First-principles data

LiH₃F₃(PF₆) (space group #146) by HSE06 -> theoretical smallest direct band-gap energy E_g,dir 9.97 eV
YAc₃Te₆ (space group #167) by r2SCAN+D4 -> volumetric mass density 7.16 g/cm3, formation energy with respect to competing phases 52 meV per atom